First-principles data

Compound & Theory & Remark & Result \\
\hline
interface of Mg$_{0.1875}$Zn$_{0.8125}$O with ZnO, strained to Mg$_{0.1875}$Zn$_{0.8125}$O (10$\bar{1}$0) & HSE06 + SOC & this method failed a lab check: barrier for holes & valence-band edge of Mg$_{0.1875}$Zn$_{0.8125}$O above that of ZnO -0.142 eV \\
KNbO3/SrHfO3 on KNbO3(001) & a dielectric-dependent hybrid + SOC & - & valence-band edge of KNbO$_3$ above that of SrHfO$_3$ 0.377 eV; theoretical E$_g$(KNbO$_3$) 2.89 eV; theoretical E$_g$(SrHfO$_3$) 6.32 eV \\
β-Al0.75Ga1.25O3/β-In0.25Ga1.75O3 on β-Al0.75In0.25GaO3(−201) & a dielectric-dependent hybrid + SOC & this method failed a lab check: barrier for holes & valence-band edge of β-Al$_{0.75}$Ga$_{1.25}$O$_3$ above that of β-In$_{0.25}$Ga$_{1.75}$O$_3$ -0.232 eV \\
Ge/Al0.5625Ga0.4375As on Ge(110) & HSE06 + SOC & - & valence-band edge of Ge above that of Al$_{0.5625}$Ga$_{0.4375}$As 0.949 eV; theoretical E$_g$(Ge) 0.716 eV; theoretical E$_g$(Al$_{0.5625}$Ga$_{0.4375}$As) 1.941 eV \\
interface of β-AlIn$_{0.5}$Ga$_{0.5}$O$_3$ with β-Ga$_2$O$_3$, strained to β-Ga$_2$O$_3$ ($\bar{2}$01) & a dielectric-dependent hybrid + SOC & this method failed a lab check: barrier for holes & valence-band edge of β-AlIn$_{0.5}$Ga$_{0.5}$O$_3$ above that of β-Ga$_2$O$_3$ 0.217 eV \\
interface of CaHfO$_3$ with La$_{0.5}$Bi$_{0.5}$ScO$_3$, strained to CaZr$_{0.75}$Hf$_{0.25}$O$_3$ (001) & a dielectric-dependent hybrid + SOC & - & valence-band edge of CaHfO$_3$ above that of La$_{0.5}$Bi$_{0.5}$ScO$_3$ -1.288 eV; theoretical E$_g$(CaHfO$_3$) 6.676 eV; theoretical E$_g$(La$_{0.5}$Bi$_{0.5}$ScO$_3$) 3.824 eV \\
interface of K$_{0.5}$Na$_{0.5}$Ta$_{0.75}$Nb$_{0.25}$O$_3$ with KNbO$_3$, strained to SrTiO$_3$ (001) & a dielectric-dependent hybrid + SOC & - & valence-band edge of K$_{0.5}$Na$_{0.5}$Ta$_{0.75}$Nb$_{0.25}$O$_3$ above that of KNbO$_3$ -0.112 eV; theoretical E$_g$(K$_{0.5}$Na$_{0.5}$Ta$_{0.75}$Nb$_{0.25}$O$_3$) 3.713 eV; theoretical E$_g$(KNbO$_3$) 2.983 eV \\
interface of β-Al$_{0.25}$In$_{0.25}$Ga$_{1.5}$O$_3$ with β-AlIn$_{0.25}$Ga$_{0.75}$O$_3$, strained to β-Ga$_2$O$_3$ (001) & a dielectric-dependent hybrid + SOC & this method failed a lab check: barrier for holes & valence-band edge of β-Al$_{0.25}$In$_{0.25}$Ga$_{1.5}$O$_3$ above that of β-AlIn$_{0.25}$Ga$_{0.75}$O$_3$ 0.134 eV \\
interface of β-In$_{0.5}$Ga$_{1.5}$O$_3$ with β-Al$_{0.5}$In$_{0.5}$GaO$_3$, strained to β-In$_{0.5}$Ga$_{1.5}$O$_3$ (010) & a dielectric-dependent hybrid + SOC & this method failed a lab check: barrier for holes & valence-band edge of β-In$_{0.5}$Ga$_{1.5}$O$_3$ above that of β-Al$_{0.5}$In$_{0.5}$GaO$_3$ -0.115 eV \\
interface of LaLuO$_3$ with BaSnO$_3$, strained to BaSnO$_3$ (001) & a dielectric-dependent hybrid + SOC & - & valence-band edge of LaLuO$_3$ above that of BaSnO$_3$ 0.879 eV; theoretical E$_g$(LaLuO$_3$) 6.608 eV; theoretical E$_g$(BaSnO$_3$) 3.031 eV \\
interface of BaZr$_{0.5}$Ti$_{0.5}$O$_3$ with Ba$_{0.5}$Pb$_{0.5}$HfO$_3$, strained to PrScO$_3$ (001) & a dielectric-dependent hybrid + SOC & - & valence-band edge of BaZr$_{0.5}$Ti$_{0.5}$O$_3$ above that of Ba$_{0.5}$Pb$_{0.5}$HfO$_3$ -0.578 eV; theoretical E$_g$(BaZr$_{0.5}$Ti$_{0.5}$O$_3$) 4.104 eV; theoretical E$_g$(Ba$_{0.5}$Pb$_{0.5}$HfO$_3$) 3.961 eV \\
interface of Al$_{0.5}$Ga$_{0.5}$As with Hg$_{0.1875}$Zn$_{0.8125}$S$_{0.375}$Se$_{0.625}$, strained to Ge (110) & HSE06 + SOC & - & valence-band edge of Al$_{0.5}$Ga$_{0.5}$As above that of Hg$_{0.1875}$Zn$_{0.8125}$S$_{0.375}$Se$_{0.625}$ 0.769 eV; theoretical E$_g$(Al$_{0.5}$Ga$_{0.5}$As) 1.941 eV; theoretical E$_g$(Hg$_{0.1875}$Zn$_{0.8125}$S$_{0.375}$Se$_{0.625}$) 1.920 eV \\
interface of Ge with Zn$_{0.625}$Cd$_{0.375}$S, strained to Ge (110) & HSE06 + SOC & - & valence-band edge of Ge above that of Zn$_{0.625}$Cd$_{0.375}$S 2.019 eV; theoretical E$_g$(Ge) 0.716 eV; theoretical E$_g$(Zn$_{0.625}$Cd$_{0.375}$S) 2.563 eV \\
BaTi0.75Ge0.25O3/Ba0.5Ca0.5HfO3 on BaTi0.75Ge0.25O3(001) & a dielectric-dependent hybrid + SOC & - & valence-band edge of BaTi$_{0.75}$Ge$_{0.25}$O$_3$ above that of Ba$_{0.5}$Ca$_{0.5}$HfO$_3$ 0.534 eV; theoretical E$_g$(BaTi$_{0.75}$Ge$_{0.25}$O$_3$) 3.346 eV; theoretical E$_g$(Ba$_{0.5}$Ca$_{0.5}$HfO$_3$) 5.885 eV \\